Computed values

formula & space group & functional & remark & result \\
\hline
LiRh2Al & Fm-3m & optB86b-vdW & - & conventional cell volume (16 atoms) 203.7 Å³; volume per atom 12.73 Å³ \\
Nd7ThRu8O24 & Pmm2 & r2SCAN meta-GGA & - & conventional cell volume 479.6 Å³; number of atoms in the cell 40; volume per atom 11.99 Å³ \\
BS & P63/mmc & HSE06+D3 & - & conventional cell volume (Z = 4) 105.8 Å³ \\
Ac3BSe6 & Cmc2_1 & r2SCAN meta-GGA & - & conventional cell volume 1228 Å³; number of formula units Z 4 \\
As4Se2S3 & C2/c & r2SCAN+D3(BJ) & - & conventional cell volume 920.4 Å³; number of formula units Z 4 \\
LiAg3Sr4As4 & I-42m & DFT (PBEsol) & - & conventional cell volume (24 atoms) 562.8 Å³; volume per atom 23.45 Å³ \\
Mg4AgAl & I422 & DFT (PBEsol) & - & conventional cell volume 245.6 Å³; number of atoms in the cell 12 \\
CaIrZn & Imma & r2SCAN meta-GGA & - & conventional cell volume (12 atoms) 214.0 Å³ \\
Co2SnGe2 & P-3m1 & SevenNet-l3i5 (machine-learned potential) & - & conventional cell volume (5 atoms) 78.88 Å³ \\
BiCrO3 & R32 & PET-OMat-S (machine-learned potential) & - & conventional cell volume (hexagonal axes, Z = 6) 403.5 Å³ \\
CsClF2 & R-3m & HSE06 hybrid DFT & doubtful: it relaxed to a cell whose proportions differ from the given one's by over 8% & conventional cell volume (hexagonal axes, 12 atoms) 369.6 Å³ \\
L12 ZrPt3 & Pm-3m & MACE-MPA-0 (machine-learned potential) & - & conventional cell volume 66.37 Å³; number of atoms in the cell 4 \\
CuPt-ordered GaAlAs2 & R3m & PBEsol+D3(BJ) & - & conventional cell volume (hexagonal axes, 12 atoms) 268.6 Å³ \\
MgZn2Te3 & P3m1 & DFT (PBE) & - & conventional cell volume (Z = 2) 372.0 Å³ \\
ordered Zr1.25Ti0.75O & Cm & r2SCAN meta-GGA & - & conventional cell volume (24 atoms) 352.2 Å³ \\
CsInO2 & R-3m & r2SCAN meta-GGA & - & conventional cell volume (hexagonal axes) 203.9 Å³; number of formula units Z 3; volume per atom 16.99 Å³ \\
C19H18O3 & Cc & r2SCAN+rVV10 & - & conventional cell volume (Z = 4) 1430 Å³; volume per atom 8.940 Å³ \\
D023-ZrGa3 & - & rSCAN & - & conventional cell volume (Z = 4) 271.0 Å³; volume per atom 16.94 Å³ \\
LuNbO4 & P4/nbm & SevenNet-l3i5 (machine-learned potential) & - & conventional cell volume (12 atoms) 143.0 Å³; volume per atom 11.92 Å³ \\
VPd5Cu4 & P4/mmm & r2SCAN meta-GGA & - & conventional cell volume (Z = 1) 134.8 Å³ \\
AuCu2Ag & P4/mmm & HSE06 hybrid DFT & - & conventional cell volume 59.32 Å³; number of atoms in the cell 4; volume per atom 14.83 Å³ \\
Ca2Ti2S3O3 & Fmm2 & PET-OMat-S (machine-learned potential) & - & conventional cell volume 656.3 Å³; number of formula units Z 4 \\
W3CrFe8 & P3m1 & DFT (PBE) & doubtful & conventional cell volume (12 atoms) 143.5 Å³ \\
ZrSSe & P3m1 & PET-OMAD-S+D3(BJ) (machine-learned potential) & - & conventional cell volume (3 atoms) 64.47 Å³ \\
RbCN & R3m & r2SCAN meta-GGA & - & conventional cell volume (hexagonal axes, Z = 3) 195.7 Å³; volume per atom 21.74 Å³ \\
LaY4 & R-3m & DFT (PBEsol) & - & conventional cell volume (hexagonal axes, Z = 3) 472.3 Å³ \\
Zr2Te7 & P-31m & r2SCAN+rVV10 & - & conventional cell volume 293.5 Å³; number of formula units Z 1 \\
ordered BeSe0.25S0.75 & Amm2 & r2SCAN meta-GGA & - & conventional cell volume 252.6 Å³; number of atoms in the cell 16 \\
PbPdO2 & Imma & SevenNet-l3i5 (machine-learned potential) & - & conventional cell volume (Z = 4) 255.4 Å³ \\
La2O2(CN2) & Cmce & r2SCAN meta-GGA & - & conventional cell volume (Z = 4) 414.4 Å³; volume per atom 14.80 Å³ \\
K4AgInH8 & Cmmm & DFT (PBE) & - & conventional cell volume 580.1 Å³; number of formula units Z 2; volume per atom 20.72 Å³ \\
SnGeF6 & Fm-3m & r2SCAN meta-GGA & - & conventional cell volume 588.2 Å³; number of formula units Z 4; volume per atom 18.38 Å³ \\